Calculated properties

Task: estimate the r²SCAN result for La3PbH in Pm-3m.
Answer: unit cell volume 134.7 Å³, number of formula units Z 1 and volume per atom 26.93 Å³

Q: What does r²SCAN give for Bi2S3 in R-3m?
A: The unit cell volume (hexagonal axes) is 409.6 Å³ and the number of formula units Z is 3.

Task: estimate the r²SCAN result for V3Hf4C3Cl7F in P3m1.
Answer: unit cell volume (18 atoms) 318.6 Å³

Task: estimate the r2SCAN+U result for MoFe2Na2O5 in P2_1.
Answer: unit cell volume (20 atoms) 220.8 Å³ and volume per atom 11.04 Å³

Q: What does HSE give for Pt3Cs2Se4 in Fmmm?
A: The unit cell volume (36 atoms) is 1103 Å³.

Q: What does AM05 give for RuWNbTi in Pmmm?
A: The unit cell volume (Z = 1) is 61.39 Å³ and the volume per atom is 15.35 Å³.

Task: estimate the r2SCAN+U result for NpCoK2O6 in I4/mmm.
Answer: unit cell volume (Z = 2) 292.6 Å³ and volume per atom 14.63 Å³

Q: What does r2SCAN+rVV10 give for AlCoSi in F-43m?
A: The unit cell volume is 161.5 Å³, the number of formula units Z is 4 and the volume per atom is 13.46 Å³.

Q: What does SevenNet-0 (machine-learned potential) give for Ba2OTe in P3m1?
A: The unit cell volume is 166.0 Å³ and the number of formula units Z is 1.

Task: estimate the LDA result for Zr2Hf2S4TeSe3 in P1.
Answer: unit cell volume 327.8 Å³ and number of formula units Z 1

Task: estimate the r2SCAN+rVV10 result for Ti2HfPbO8 in C2/c.
Answer: unit cell volume (Z = 4) 535.7 Å³ and volume per atom 11.16 Å³

Task: estimate the HSE06+D3(BJ) result for NICl in P-1.
Answer: unit cell volume 185.9 Å³, number of atoms in the cell 6 and volume per atom 30.99 Å³

Q: What does r²SCAN give for IrLa2CaO6 in P2_1/m?
A: The unit cell volume (20 atoms) is 293.0 Å³.

Task: estimate the r2SCAN+rVV10 result for NiO4F2 in Pca2_1.
Answer: unit cell volume 357.6 Å³, number of atoms in the cell 28 and volume per atom 12.77 Å³

Task: estimate the SevenNet-0+D3(BJ) (machine-learned potential) result for AlGa2N3 in P3m1.
Answer: unit cell volume 66.84 Å³ and number of atoms in the cell 6

Task: estimate the r2SCAN+rVV10 result for Rb3NbTe4 in Pnma.
Answer: unit cell volume 1332 Å³ and number of atoms in the cell 32

Task: estimate the r²SCAN result for Ac3Bi2Sb in I4/mmm.
Answer: unit cell volume 486.4 Å³ and number of atoms in the cell 12

Task: estimate the LDA+U result for Cu2ScLuO2Se2 in P4mm.
Answer: unit cell volume 115.3 Å³ and number of atoms in the cell 8

Task: estimate the PET-OMat-S+D3(BJ) (machine-learned potential) result for Bi3Sb3Se4Te5 in Cm.
Answer: unit cell volume 917.2 Å³ and number of atoms in the cell 30

Task: estimate the r2SCAN+rVV10 result for RbPaSe3 in Pm-3m.
Answer: unit cell volume (5 atoms) 163.8 Å³ and volume per atom 32.75 Å³

Task: estimate the r²SCAN result for RhAsSe in Pca2_1.
Answer: unit cell volume (12 atoms) 212.8 Å³

Task: estimate the r2SCAN0 result for K3BF6 in I4/m.
Answer: unit cell volume 270.0 Å³ and number of formula units Z 2

Q: What does GGA-PBE give for SnHf2SiO8 in Immm?
A: The unit cell volume is 275.2 Å³ and the number of formula units Z is 2.

Task: estimate the MACE-MPA-0 (machine-learned potential) result for CdMg5Ir8Si2 in Amm2.
Answer: unit cell volume 465.5 Å³ and number of formula units Z 2

Q: What does r²SCAN give for Al5Ge3 in P1 (remark: doubtful: it relaxed to a cell whose proportions differ from the given one's by over 8%)?
A: The unit cell volume is 166.1 Å³, the number of formula units Z is 1 and the volume per atom is 20.77 Å³.

Q: What does GGA-PBEsol give for Al3GaO6 in R3?
A: The unit cell volume (hexagonal axes) is 265.8 Å³ and the number of formula units Z is 3.

Q: What does GGA-PBEsol give for AlGaIn2Se6 in R3?
A: The unit cell volume (hexagonal axes) is 692.3 Å³ and the number of formula units Z is 3.

Q: What does LDA give for GaSF in P3m1?
A: The unit cell volume is 54.20 Å³ and the number of formula units Z is 1.

Q: What does r²SCAN give for Th5AsS4 in Immm?
A: The unit cell volume is 483.8 Å³ and the number of atoms in the cell is 20.

Q: What does r²SCAN give for Rb2PbRh3F12 in R-3m?
A: The unit cell volume (hexagonal axes, 54 atoms) is 874.3 Å³.

Task: estimate the r²SCAN result for LiAlPb2O6 in R3.
Answer: unit cell volume (hexagonal axes) 343.2 Å³, number of formula units Z 3 and volume per atom 11.44 Å³

Q: What does HSE give for RuRh4Al5 in P4/mmm?
A: The unit cell volume is 130.8 Å³ and the number of atoms in the cell is 10.